At the r²SCAN+rVV10 level, orthorhombic PtGeTe (#29) shows a conventional cell volume of 248.0 Å³ and a number of formula units Z of 4. According to DFT (r2SCAN), cubic Ag$_4$InBi (#216) has a conventional cell volume (24 atoms) of 501.9 Å³. According to B3LYP, monoclinic Na$_2$In$_2$GeSe$_6$ (#9) has a conventional cell volume of 1382 Å³ and a number of formula units Z of 4. At the r²SCAN+rVV10 level, orthorhombic NbMoS$_2$Br$_2$ (#44) shows a conventional cell volume of 517.2 Å³ and a number of formula units Z of 4.